DFT results

formula; symmetry; theory; result
orthorhombic strontium magnesium molybdenum nitride (SrMg2MoN4); Pmn2_1; r2SCAN; "1D u_rms(Sr) at 298 K 0.091 Å; 1D u_rms(Mg) at 298 K 0.082 Å; 1D u_rms(Mo) at 298 K 0.063 Å; 1D u_rms(N) at 298 K 0.085 Å"
La2SiO4(CN2); P21/c; r2SCAN; "1D u_rms(La) at 298 K 0.077 Å; 1D u_rms(Si) at 298 K 0.071 Å; 1D u_rms(C) at 298 K 0.087 Å; 1D u_rms(O) at 298 K 0.099 Å; 1D u_rms(N) at 298 K 0.098 Å"
monoclinic calcium manganese tantalum oxide (Ca2MnTaO6); P2_1/m; r2SCAN+U; "1D u_rms(Ca) at 298 K 0.083 Å; 1D u_rms(Mn) at 298 K 0.064 Å; 1D u_rms(Ta) at 298 K 0.055 Å; 1D u_rms(O) at 298 K 0.081 Å"
Mo2CoB2; Immm; r2SCAN; "1D u_rms(Mo) at 298 K 0.046 Å; 1D u_rms(Co) at 298 K 0.053 Å; 1D u_rms(B) at 298 K 0.065 Å"
Li2O; Pnma; r2SCAN; "1D u_rms(Li) at 298 K 0.112 Å; 1D u_rms(O) at 298 K 0.083 Å"
monoclinic Ba2SnOF6; Cc; r2SCAN; "1D u_rms(Ba) at 298 K 0.096 Å; 1D u_rms(Sn) at 298 K 0.080 Å; 1D u_rms(O) at 298 K 0.116 Å; 1D u_rms(F) at 298 K 0.125 Å"
hexagonal Ba3InRuIrO9; P6_3mc; r2SCAN; "1D u_rms(Ba) at 298 K 0.086 Å; 1D u_rms(In) at 298 K 0.059 Å; 1D u_rms(Ru) at 298 K 0.058 Å; 1D u_rms(Ir) at 298 K 0.057 Å; 1D u_rms(O) at 298 K 0.102 Å"
tetragonal Al2SeS2; I4_1md; r2SCAN+rVV10; "1D u_rms(Al) at 298 K 0.105 Å; 1D u_rms(Se) at 298 K 0.137 Å; 1D u_rms(S) at 298 K 0.103 Å"
Sr2SnS3F2; Pnma; r2SCAN; "1D u_rms(Sr) at 298 K 0.095 Å; 1D u_rms(Sn) at 298 K 0.096 Å; 1D u_rms(S) at 298 K 0.107 Å; 1D u_rms(F) at 298 K 0.104 Å"
Mg2AsN3; Cmc21; r2SCAN; "1D u_rms(Mg) at 298 K 0.075 Å; 1D u_rms(As) at 298 K 0.055 Å; 1D u_rms(N) at 298 K 0.071 Å"
cubic CaZn13 intermetallic; Fm-3c; r2SCAN; "1D u_rms(Ca) at 298 K 0.118 Å; 1D u_rms(Zn) at 298 K 0.096 Å"
rhombohedral scandium aluminum chromium oxide (ScAlCr2O6); R3; r2SCAN+U; "1D u_rms(Sc) at 298 K 0.059 Å; 1D u_rms(Al) at 298 K 0.058 Å; 1D u_rms(Cr) at 298 K 0.052 Å; 1D u_rms(O) at 298 K 0.063 Å"
CaPtIn; Pnma; r2SCAN; "1D u_rms(Ca) at 298 K 0.102 Å; 1D u_rms(Pt) at 298 K 0.095 Å; 1D u_rms(In) at 298 K 0.092 Å"
triclinic barium strontium copper fluoride (BaSr2CuF8); P-1; r2SCAN; "1D u_rms(Ba) at 298 K 0.098 Å; 1D u_rms(Sr) at 298 K 0.097 Å; 1D u_rms(Cu) at 298 K 0.112 Å; 1D u_rms(F) at 298 K 0.129 Å"
AgFeO2; C2/c; r2SCAN+U; "1D u_rms(Ag) at 298 K 0.115 Å; 1D u_rms(Fe) at 298 K 0.076 Å; 1D u_rms(O) at 298 K 0.080 Å"
orthorhombic scandium bismuth telluride (Sc4Bi3Te); Cmmm; r2SCAN+rVV10; "1D u_rms(Sc) at 298 K 0.104 Å; 1D u_rms(Bi) at 298 K 0.090 Å; 1D u_rms(Te) at 298 K 0.091 Å"
iodargyrite (silver(I) iodide); -; r2SCAN+rVV10; "1D u_rms(Ag) at 298 K 0.285 Å; 1D u_rms(I) at 298 K 0.235 Å"
Gd5Pb3; P63/mcm; r2SCAN; "1D u_rms(Gd) at 298 K 0.101 Å; 1D u_rms(Pb) at 298 K 0.095 Å"
YScO2Se; P21/m; r2SCAN; "1D u_rms(Y) at 298 K 0.072 Å; 1D u_rms(Sc) at 298 K 0.078 Å; 1D u_rms(O) at 298 K 0.079 Å; 1D u_rms(Se) at 298 K 0.094 Å"
monoclinic Cu2CdGeTe2Se2; C2; r2SCAN+rVV10; "1D u_rms(Cu) at 298 K 0.137 Å; 1D u_rms(Cd) at 298 K 0.135 Å; 1D u_rms(Ge) at 298 K 0.102 Å; 1D u_rms(Te) at 298 K 0.110 Å; 1D u_rms(Se) at 298 K 0.110 Å"
CrB-type HfAl; -; r2SCAN; "1D u_rms(Hf) at 298 K 0.068 Å; 1D u_rms(Al) at 298 K 0.078 Å"
monoclinic lithium nitridoborate; P2_1/c; r2SCAN; "1D u_rms(Li) at 298 K 0.119 Å; 1D u_rms(B) at 298 K 0.086 Å; 1D u_rms(N) at 298 K 0.099 Å"
monoclinic Eu(OH)Br; C2/m; r2SCAN; "1D u_rms(Eu) at 298 K 0.126 Å; 1D u_rms(O) at 298 K 0.131 Å; 1D u_rms(H) at 298 K 0.213 Å; 1D u_rms(Br) at 298 K 0.139 Å"
cubic Ni7Pt intermetallic; Fm-3m; r2SCAN; "1D u_rms(Ni) at 298 K 0.068 Å; 1D u_rms(Pt) at 298 K 0.055 Å"
Cu2ZnO4; I41/a; r2SCAN; "1D u_rms(Cu) at 298 K 0.066 Å; 1D u_rms(Zn) at 298 K 0.082 Å; 1D u_rms(O) at 298 K 0.084 Å"
monoclinic BaSrGaGeN; P2_1/m; r2SCAN+rVV10; "1D u_rms(Ba) at 298 K 0.096 Å; 1D u_rms(Sr) at 298 K 0.101 Å; 1D u_rms(Ga) at 298 K 0.093 Å; 1D u_rms(Ge) at 298 K 0.099 Å; 1D u_rms(N) at 298 K 0.105 Å"
orthorhombic manganese monoboride; Cmcm; r2SCAN; "1D u_rms(Mn) at 298 K 0.050 Å; 1D u_rms(B) at 298 K 0.061 Å"
hexagonal yttrium nickel aluminum germanide (Y3NiAl3Ge2); P-62m; r2SCAN; "1D u_rms(Y) at 298 K 0.073 Å; 1D u_rms(Ni) at 298 K 0.086 Å; 1D u_rms(Al) at 298 K 0.083 Å; 1D u_rms(Ge) at 298 K 0.076 Å"